orthorhombic ordered Cs₀.₇₅Rb₀.₂₅Cl (Cmmm); r2SCAN+rVV10; heat capacity Cv at 50 K: 31.0 J/(mol K); heat capacity Cv at 100 K: 43.4 J/(mol K); heat capacity Cv at 200 K: 48.0 J/(mol K); heat capacity Cv at 298 K: 49.0 J/(mol K); heat capacity Cv at 600 K: 49.6 J/(mol K); heat capacity Cv at 1000 K: 49.8 J/(mol K)